Task: estimate the DFT (PBEsol) result for La$_4$C$_2$Cl$_5$ (No. 71).
Answer: net magnetic moment 0.00 μB per formula unit

Task: estimate the optB88-vdW+U+SOC result for PrAlO$_3$ (No. 167) (remark: other calculations of this phase find no net moment).
Answer: total spin moment 1.94 μB per formula unit